{"compound": "SrMg3Pt", "space_group": "P21/m", "method": "DFT (r2SCAN)", "volume-specific absorption cross-section σ_abs/V of a small sphere in H₂O (400–700 nm) [μm²/μm³]": 27, "volume-specific absorption cross-section σ_abs/V of a small sphere in H₂O (700–1350 nm) [μm²/μm³]": 4.0}
{"compound": "Ba₃Pt₃Zn₂", "space_group": "Cmcm", "method": "DFT (r2SCAN)", "volume-specific absorption cross-section σ_abs/V of a small sphere in H₂O (400–700 nm) [μm²/μm³]": 19, "volume-specific absorption cross-section σ_abs/V of a small sphere in H₂O (700–1350 nm) [μm²/μm³]": 7.5}
{"compound": "La4B4Cl5", "space_group": "C2/m", "method": "DFT (r2SCAN)", "volume-specific absorption cross-section σ_abs/V of a small sphere in H₂O (400–700 nm) [μm²/μm³]": 14, "volume-specific absorption cross-section σ_abs/V of a small sphere in H₂O (700–1350 nm) [μm²/μm³]": 11}
{"compound": "LaNi₄P₂", "space_group": "P4₂/mnm", "method": "DFT (r2SCAN)", "volume-specific absorption cross-section σ_abs/V of a small sphere in H₂O (400–700 nm) [μm²/μm³]": 18, "volume-specific absorption cross-section σ_abs/V of a small sphere in H₂O (700–1350 nm) [μm²/μm³]": 6.3}
{"compound": "MoPdPt₁₄", "space_group": "P4/mmm", "method": "DFT (r2SCAN)", "volume-specific absorption cross-section σ_abs/V of a small sphere in H₂O (400–700 nm) [μm²/μm³]": 9.7, "volume-specific absorption cross-section σ_abs/V of a small sphere in H₂O (700–1350 nm) [μm²/μm³]": 1.8}
{"compound": "SrCa₂PdPt₈", "space_group": "R-3m", "method": "DFT (r2SCAN)", "volume-specific absorption cross-section σ_abs/V of a small sphere in H₂O (400–700 nm) [μm²/μm³]": 18, "volume-specific absorption cross-section σ_abs/V of a small sphere in H₂O (700–1350 nm) [μm²/μm³]": 4.0}
{"compound": "NiGeAs", "space_group": "Pmn2₁", "method": "DFT (r2SCAN)", "volume-specific absorption cross-section σ_abs/V of a small sphere in H₂O (400–700 nm) [μm²/μm³]": 7.8, "volume-specific absorption cross-section σ_abs/V of a small sphere in H₂O (700–1350 nm) [μm²/μm³]": 3.6}
{"compound": "YSn₂", "space_group": "Cmmm", "method": "DFT (r2SCAN)", "volume-specific absorption cross-section σ_abs/V of a small sphere in H₂O (400–700 nm) [μm²/μm³]": 15, "volume-specific absorption cross-section σ_abs/V of a small sphere in H₂O (700–1350 nm) [μm²/μm³]": 5.1}
{"compound": "Sc₆Pt₅Al", "space_group": "P2/m", "method": "DFT (r2SCAN)", "volume-specific absorption cross-section σ_abs/V of a small sphere in H₂O (400–700 nm) [μm²/μm³]": 25, "volume-specific absorption cross-section σ_abs/V of a small sphere in H₂O (700–1350 nm) [μm²/μm³]": 6.8}
{"compound": "ScZrCS", "space_group": "P-3m1", "method": "DFT (r2SCAN)", "volume-specific absorption cross-section σ_abs/V of a small sphere in H₂O (400–700 nm) [μm²/μm³]": 15, "volume-specific absorption cross-section σ_abs/V of a small sphere in H₂O (700–1350 nm) [μm²/μm³]": 10}
{"compound": "Mg₇Sb", "space_group": "Fm-3m", "method": "DFT (r2SCAN)", "volume-specific absorption cross-section σ_abs/V of a small sphere in H₂O (400–700 nm) [μm²/μm³]": 7.6, "volume-specific absorption cross-section σ_abs/V of a small sphere in H₂O (700–1350 nm) [μm²/μm³]": 3.0}
{"compound": "Cu2Au6Al", "space_group": "C2/m", "method": "DFT (r2SCAN)", "volume-specific absorption cross-section σ_abs/V of a small sphere in H₂O (400–700 nm) [μm²/μm³]": 26, "volume-specific absorption cross-section σ_abs/V of a small sphere in H₂O (700–1350 nm) [μm²/μm³]": 1.7}